compound	symmetry	system	experimental value	functional	result
BaMg2As2	C2/m	-	-	GGA-PBEsol	mean linear thermal expansion coefficient at 300 K 12.62 10⁻⁶/K; mean Grüneisen parameter at 300 K 1.257; heat capacity at constant pressure at 300 K 119.20 J/(mol K); entropy at 298.15 K 172.60 J/(mol K)
NiTa3S6	P6322, #182	double counting: fixed, kelvin: 600	-	PBEsol+DMFT at 600 K with a fixed double counting	magnetic ions' share of the states at the poorer edge of the gap by DMFT, taken as 0 if there is no gap or a wide band sets it 0.0 %; electronic heat capacity coefficient by DMFT 34 mJ/(mol K²)
NaYSe2	R-3m, #166	-	-	GGA-PBEsol	entropy at 298.15 K 149.04 J/(mol K)
Al2Cu	P-3m1, #164	-	Al2Cu (I4/mcm): linear thermal expansion coefficient = 16.1 10⁻⁶/K, heat capacity = 73.56 J/(mol K) (290 to 373 K, mean over 17-100 C)	GGA-PBEsol	lowest optical phonon at the zone centre (negative if imaginary) 159.7 cm⁻¹; mean linear thermal expansion coefficient at 300 K 17.00 10⁻⁶/K; thermal expansion coefficient across the c axis at 300 K 20.31 10⁻⁶/K; thermal expansion coefficient along the c axis at 300 K 10.39 10⁻⁶/K; mean Grüneisen parameter at 300 K 1.960; heat capacity at constant pressure at 300 K 70.92 J/(mol K)
Rb4LiBiSe	R3m, #160	-	-	PET-MAD, harmonic (on a structure that the potential relaxed and DFT didn't)	ratio of the lowest phonon gap's upper edge to its lower (1 if there is no gap) by a learned potential 1.23; zero-point energy by a learned potential 18.1 meV per atom; vibrational entropy at 298 K by a learned potential 364.7 J/(mol K); harmonic heat capacity at 298 K by a learned potential 168.7 J/(mol K)
Ta	Im-3m, #229	-	linear thermal expansion coefficient = 6.5 10⁻⁶/K (at STP), Grüneisen parameter = 1.66 (298 K, heat capacity taken from Debye model, expansion and bulk modulus), heat capacity = 25 J/(mol K) (293 K, listed as c_v), standard entropy = 42 J/(mol K) (298 K)	PET-OMAD-S (machine-learned potential)	mean linear thermal expansion coefficient at 300 K 7.863 10⁻⁶/K; mean Grüneisen parameter at 300 K 1.829; heat capacity at constant pressure at 300 K 24.65 J/(mol K); entropy at 298.15 K 43.30 J/(mol K)
chalcopyrite ZnGeAs2	I-42d	-	standard entropy = 150.7 J/(mol K)	GGA-PBEsol	lowest optical phonon at the zone centre (negative if imaginary) 66.43 cm⁻¹; mean linear thermal expansion coefficient at 300 K 6.133 10⁻⁶/K; mean Grüneisen parameter at 300 K 0.728; heat capacity at constant pressure at 300 K 93.60 J/(mol K); entropy at 298.15 K 135.68 J/(mol K)
AuAgZn2	Fm-3m	-	-	GGA-PBEsol	lowest optical phonon at the zone centre (negative if imaginary) 99.71 cm⁻¹; mean linear thermal expansion coefficient at 300 K 20.51 10⁻⁶/K; mean Grüneisen parameter at 300 K 3.004; heat capacity at constant pressure at 300 K 103.08 J/(mol K); entropy at 298.15 K 177.72 J/(mol K)
Heusler ScPd2Al	Fm-3m, #225	-	-	PET-OMAD-S (machine-learned potential)	lowest optical phonon at the zone centre (negative if imaginary) 95.68 cm⁻¹; mean linear thermal expansion coefficient at 300 K 14.18 10⁻⁶/K; mean Grüneisen parameter at 300 K 2.270; heat capacity at constant pressure at 300 K 96.68 J/(mol K); entropy at 298.15 K 141.96 J/(mol K)
ZrNbC2	P4/mmm, #123	-	-	GGA-PBEsol	mean linear thermal expansion coefficient at 300 K 5.895 10⁻⁶/K; mean Grüneisen parameter at 300 K 1.849; heat capacity at constant pressure at 300 K 75.84 J/(mol K); entropy at 298.15 K 67.88 J/(mol K)
AlB2-type TiB2	-	-	linear thermal expansion coefficient = 8.1 10⁻⁶/K (298 to 1573 K), heat capacity = 10.58 cal/(mol K) (298 K), standard entropy = 28.49 J/(mol K) (AlB2 type, 298 K)	GGA-PBEsol	mean linear thermal expansion coefficient at 300 K 4.640 10⁻⁶/K; mean Grüneisen parameter at 300 K 1.286; heat capacity at constant pressure at 300 K 43.38 J/(mol K); entropy at 298.15 K 26.904 J/(mol K)
FrRb2GeF7	P4/mbm	element: Rb	-	r²SCAN, harmonic	ratio of the lowest phonon gap's upper edge to its lower (1 if there is no gap) by r2SCAN 1.1; zero-point energy by r2SCAN 42.3 meV per atom; vibrational entropy at 298 K by r2SCAN 372 J/(mol K); mean frequency of Rb's vibrations by r2SCAN 77 cm⁻¹; mean force constant of Rb by r2SCAN 34 N/m; root-mean-square displacement of Rb along one axis at 0 K by r2SCAN 0.0536 Å